{"formula": "magnesium oxide (MgO)", "sg": "P3m1, no. 156", "xc": "SevenNet-0 (machine-learned potential)", "volume of the unit cell (Z = 5) [Å³]": 123.0}
{"formula": "Ba3BiI3O3", "sg": "P2_1/m, no. 11", "xc": "r2SCAN+rVV10", "volume of the unit cell [Å³]": 623.0, "number of formula units Z": 2, "volume per atom [Å³]": 31.15}
{"formula": "Lu3O4ScTe3", "sg": "Amm2, no. 38", "xc": "r²SCAN", "volume of the unit cell [Å³]": 418.6, "number of atoms in the cell": 22, "volume per atom [Å³]": 19.03}
{"formula": "CoMgO2", "sg": "Pmn2_1, no. 31", "xc": "GGA-PBE", "volume of the unit cell (8 atoms) [Å³]": 97.36}
{"formula": "In2Se4Sr", "sg": "I422, no. 97", "xc": "WC", "volume of the unit cell [Å³]": 395.1, "number of formula units Z": 2}
{"formula": "InBr3", "sg": "C2/m", "xc": "GGA-PBEsol", "volume of the unit cell (Z = 4) [Å³]": 521.8}
{"formula": "CsCuSnSe3", "sg": "Cmcm", "xc": "r2SCAN+rVV10", "volume of the unit cell [Å³]": 660.0, "number of atoms in the cell": 24}
{"formula": "Ta2FeIr3", "sg": "Cmmm", "xc": "GGA-PBEsol", "volume of the unit cell [Å³]": 173.0, "number of formula units Z": 2}